LDA gives B3AlNAs2P in Amm2 (remark: doubtful: it includes the strain energy of another functional's geometry) a B3AlNP3–B3AlNAs3 mixing energy (Amm2 endmembers as reference) of 31.58 meV atom⁻¹.